Calculated properties

CoCuAl2 [R3m]
functional: PET-OMat-S (machine-learned potential)
cell volume (hexagonal axes, 12 atoms): 160.2 Å³

orthorhombic CaYAl8 [No. 65]
functional: DFT-LDA
cell volume V (Z = 2): 390.4 Å³

tetragonal TiVO4 [No. 119]
functional: DFT (PBEsol)
unit cell volume (12 atoms): 131.4 Å³
volume per atom: 10.95 Å³

alpha-quartz silica
functional: rigid-ion Morse (force field)
unit-cell volume (9 atoms): 114.1 Å³

monoclinic LaTi3Si4 [No. 6]
functional: MACE-MPA-0 (machine-learned potential)
unit cell volume: 141.3 Å³
number of formula units Z: 1

tetragonal SrCaSn2O6 [No. 123]
functional: vdW-DF-cx
unit cell volume: 136.3 Å³
number of atoms in the cell: 10
volume per atom: 13.63 Å³

ScTaC [P-3m1]
functional: r2SCAN+rVV10
unit cell volume (6 atoms): 91.68 Å³

monoclinic La3Se4Br [No. 12]
functional: SevenNet-l3i5 (machine-learned potential)
unit cell volume: 1039 Å³
number of atoms in the cell: 32
volume per atom: 32.46 Å³

rhombohedral Li3MgPt2Ge2 [No. 160]
functional: DFT (PBEsol)
conventional cell volume (hexagonal axes): 338.4 Å³
number of atoms in the cell: 24

cubic MgZr3N [No. 221]
functional: DFT-LDA
cell volume: 87.84 Å³
number of atoms in the cell: 5
volume per atom: 17.57 Å³

tetragonal CaCu2P2 [No. 129]
functional: r2SCAN meta-GGA
cell volume (10 atoms): 157.4 Å³

rhombohedral perovskite cesium germanium tribromide
functional: HSE06 hybrid DFT
cell volume (hexagonal axes): 577.5 Å³
number of atoms in the cell: 15
volume per atom: 38.50 Å³

rock-salt europium monoxide
functional: DFT (PBEsol)
unit cell volume: 122.1 Å³
number of atoms in the cell: 8

Y3BiTa2O12 [P2/c]
functional: DFT (PBEsol)
unit-cell volume (36 atoms): 445.7 Å³
volume per atom: 12.38 Å³

monoclinic InGaAl2O6 [No. 8]
functional: AM05
unit cell volume (20 atoms): 209.3 Å³

LiAsSe2 [Pca21]
functional: r2SCAN meta-GGA
volume of the unit cell: 375.2 Å³
number of atoms in the cell: 16